Computed values

KMgBi in P4/nmm
functional: GGA-PBEsol
remark: doubtful
harmonic average of the effective mass of holes over crystal directions: 0.145 m_e